We ran r²SCAN+D3(BJ)-ATM on KBr2 [R-3m] and found that its lowest optical phonon at the zone centre (negative if imaginary) is 28.64 cm⁻¹, its mean electronic relative permittivity is 3.316, its long-wavelength refractive index (mean over directions) is 1.821 and its birefringence (extraordinary less ordinary index) is 0.974.

We ran PBEsol on ZrPd2Sn [Fm-3m, no. 225] and found that its lowest optical phonon at the zone centre (negative if imaginary) is 85.34 cm⁻¹.

When Mo2SSe2Te [C2/m, no. 12] is calculated with rVV10, the lowest optical phonon at the zone centre (negative if imaginary) is 21.82 cm⁻¹.

We ran rVV10 on CdAt2 [R-3m] (at 1 GPa) and found that its lowest optical phonon at the zone centre (negative if imaginary) is 38.39 cm⁻¹.

When In2Al3As4Bi [R3m] is calculated with PET-OMAD-S (machine-learned potential), the lowest optical phonon at the zone centre (negative if imaginary) is 28.51 cm⁻¹, the mean lattice thermal conductivity at 300 K is 6.517 W/(m K), the lattice thermal conductivity across the c axis at 300 K is 8.250 W/(m K), the lattice thermal conductivity along the c axis at 300 K is 3.049 W/(m K) and the mean lattice thermal conductivity at 300 K with a single isotope of each element is 6.519 W/(m K).

We ran LDA on In2Bi2Se5 [P-3m1] and found that its lowest optical phonon at the zone centre (negative if imaginary) is 31.58 cm⁻¹.

When TlLiCa3O4 [Cm, no. 8] is calculated with PBEsol, the lowest optical phonon at the zone centre (negative if imaginary) is 15.46 cm⁻¹, the mean electronic relative permittivity is 4.671 and the long-wavelength refractive index (mean over directions) is 2.161.

We ran HSE06 on Hf2ZnN [R-3m] and found that its lowest optical phonon at the zone centre (negative if imaginary) is 117.1 cm⁻¹.

When TiCu3 [Pmmn, no. 59] (uniaxial strain ∥ [100]: -1.5%) is calculated with HSE12, the lowest optical phonon at the zone centre (negative if imaginary) is 101.2 cm⁻¹.

We ran HSE06 on CoAu5 [Cmmm, no. 65] (remark: not the ground state) and found that its lowest optical phonon at the zone centre (negative if imaginary) is 52.03 cm⁻¹.

We ran r2SCAN on TiIn3 [I4/mmm, no. 139] and found that its lowest optical phonon at the zone centre (negative if imaginary) is 82.00 cm⁻¹.

We ran PBEsol on CdCuOS [P4/nmm, no. 129] and found that its lowest optical phonon at the zone centre (negative if imaginary) is 26.62 cm⁻¹.

When Fe7Al2 [P-3m1, no. 164] (at 6 GPa) is calculated with r2SCAN, the lowest optical phonon at the zone centre (negative if imaginary) is 130.8 cm⁻¹.

We ran HSE06+D3(BJ) on black phosphorus (uniaxial strain ∥ [100]: -2.25%) and found that its lowest optical phonon at the zone centre (negative if imaginary) is 91.41 cm⁻¹.

We ran PET-OMat-S (machine-learned potential) on MnPt3Ni4 [P4/mmm, no. 123] (remark: not the ground state) and found that its lowest optical phonon at the zone centre (negative if imaginary) is 55.22 cm⁻¹.

When NiZnAl [Imma, no. 74] is calculated with PET-OMat-S (machine-learned potential), the lowest optical phonon at the zone centre (negative if imaginary) is 118.9 cm⁻¹.

When cotunnite hafnia [Pnma, no. 62] (under biaxial strain of +1.2% in the (001) plane) is calculated with PBEsol, the lowest optical phonon at the zone centre (negative if imaginary) is 82.22 cm⁻¹, the mean electronic relative permittivity is 5.795 and the long-wavelength refractive index (mean over directions) is 2.407. Measurements on unstrained HfO2 (phase not stated) find an electronic permittivity of 4 (from refractive index squared) and a refractive index of 1.95 (infrared).

We ran r2SCAN on ZrIn2Ga [I4/mmm, no. 139] (at 1 GPa) and found that its lowest optical phonon at the zone centre (negative if imaginary) is 88.59 cm⁻¹.

When V5Zn [Cmmm] (on the lattice of V5Au) is calculated with r2SCAN, the lowest optical phonon at the zone centre (negative if imaginary) is 122.7 cm⁻¹.

We ran HSE06 on CsGeSbI6 [P312] and found that its lowest optical phonon at the zone centre (negative if imaginary) is -29.79 cm⁻¹.

We ran MACE-MPA-0 (machine-learned potential) on Ca3Al4Sn2 [P-62m, no. 189] and found that its lowest optical phonon at the zone centre (negative if imaginary) is 88.68 cm⁻¹.

When AlBN2 [P-4m2, no. 115] is calculated with PBEsol, the lowest optical phonon at the zone centre (negative if imaginary) is 423.5 cm⁻¹, the mean lattice thermal conductivity at 300 K is 115.2 W/(m K), the lattice thermal conductivity across the c axis at 300 K is 123.0 W/(m K), the lattice thermal conductivity along the c axis at 300 K is 99.66 W/(m K) and the mean lattice thermal conductivity at 300 K with a single isotope of each element is 118.0 W/(m K).

We ran PBEsol on Sc6As2PSe3 [C2/m] (+2.4% uniaxial strain along [100], other dimensions held) and found that its lowest optical phonon at the zone centre (negative if imaginary) is 91.46 cm⁻¹.

When Mo6SnSi [P4/mmm] is calculated with PBEsol, the lowest optical phonon at the zone centre (negative if imaginary) is 37.78 cm⁻¹.